{"formula": "K2MgS2", "sg": "Ibam", "xc": "r²SCAN", "density [g/cm³]": 2.00, "energy above competing phases [meV/atom]": -35, "cohesive energy [eV/atom]": 3.38}
{"formula": "RbZn2(HPO4)(PO4)", "sg": "#2", "case": "N substitutional on O (NO), site 2i at 0.43 0.7 0.55", "xc": "r2SCAN with HSE06 band edges", "zero phonon line (hole capture at charge -1) [eV]": 3.03, "relaxation energy (hole capture at charge -1) [eV]": 1.18, "mean phonon energy (hole capture at charge -1) [meV]": 114, "classical barrier to nonradiative capture (hole capture at charge -1) [eV]": 0.72, "emission peak if radiative (hole capture at charge -1) [eV]": 1.85, "emission width at 300 K (hole capture at charge -1) [eV]": 0.88}